First-principles data

Compound, Symmetry, Theory, Result
tetragonal BaAgZnGa2 intermetallic, #119, DFT (LDA), volume of the unit cell (Z = 2) 211.8 Å³
CuInSnS4, Imma, r2SCAN+rVV10, volume of the unit cell (Z = 4) 575.1 Å³
6H-SiC, P63mc, GFN1-xTB (tight binding), volume of the unit cell 135.4 Å³; number of formula units Z 6; volume per atom 11.29 Å³
orthorhombic Al2CrO8Te, #65, DFT-PBEsol, volume of the unit cell 232.1 Å³; number of atoms in the cell 24; volume per atom 9.671 Å³
orthorhombic hafnium titanium oxide (Hf2TiO6), #71, MACE-MPA-0 (machine-learned potential), volume of the unit cell (18 atoms) 187.3 Å³; volume per atom 10.41 Å³
trigonal magnesium cadmium selenide (MgCd5Se6), #156, DFT-PBEsol, volume of the unit cell 333.7 Å³; number of atoms in the cell 12
tetragonal Si2W, -, DFT (r2SCAN), volume of the unit cell (Z = 2) 80.52 Å³
monoclinic niobium hafnium oxide (NbHf3O8), #10, DFT-PBE, volume of the unit cell (12 atoms) 150.6 Å³
Sc3PdGaAl2Ge2, Amm2, DFT (r2SCAN), volume of the unit cell (Z = 2) 313.7 Å³; volume per atom 17.43 Å³
Co2WAl3, P-4m2, AM05, volume of the unit cell 89.42 Å³; number of atoms in the cell 6
monoclinic copper vanadium arsenide (Cu7VAs4), #15, DFT-PBE, volume of the unit cell (Z = 4) 754.6 Å³
L12 GaPt3, -, DFT-PBEsol, volume of the unit cell (4 atoms) 58.99 Å³; volume per atom 14.75 Å³
monoclinic BCr4O32P8Sn3, #8, r2SCAN+U, volume of the unit cell (Z = 2) 1144 Å³
antiperovskite Sr3NSb, Pm-3m, PET-OMAD-S (machine-learned potential), volume of the unit cell (5 atoms) 135.1 Å³
orthorhombic magnesium cadmium tin oxide (Mg3Cd3Sn2O8), #25, DFT-PBE, volume of the unit cell 210.6 Å³; number of formula units Z 1
tetragonal nickel oxide (NiO), #131, DFT-PBEsol, volume of the unit cell (4 atoms) 38.41 Å³
orthorhombic cesium strontium plutonium oxide (CsSr2PuO5), #71, r2SCAN+U, volume of the unit cell 327.6 Å³; number of atoms in the cell 18
monoclinic lead magnesium bromide (PbMgBr4), #12, r2SCAN+rVV10, volume of the unit cell 372.4 Å³; number of formula units Z 2; volume per atom 31.03 Å³
orthorhombic GeO4Ti, #65, PET-OMat-S (machine-learned potential), volume of the unit cell 123.2 Å³; number of atoms in the cell 12
monoclinic GeO4Si, #14, rigid-ion Morse (force field), volume of the unit cell (12 atoms) 106.5 Å³
monoclinic MgInSn intermetallic, #10, DFT (r2SCAN), volume of the unit cell 147.2 Å³; number of formula units Z 2; volume per atom 24.53 Å³
defect chalcopyrite CdGa2S4, -, HSEsol, volume of the unit cell (14 atoms) 310.4 Å³
hexagonal FeTe, #194, DFT-PBEsol, volume of the unit cell 69.06 Å³; number of formula units Z 2; volume per atom 17.27 Å³
monoclinic Cu2NPZr6, #12, DFT-PBEsol, volume of the unit cell (Z = 2) 350.8 Å³